We ran r²SCAN+rVV10 on HgGaAlTe4 [I-4] and found that its EFG Vzz (Ga) is 1.14 ×10²¹ V/m², its ηQ(Ga) is 0.00, its absolute value of eQV_zz/h at the gallium nucleus is 4.70 MHz, its highest pure quadrupole resonance frequency of gallium is 2.35 MHz, its EFG Vzz (Al) is -0.41 ×10²¹ V/m² and its ηQ(Al) is 0.00.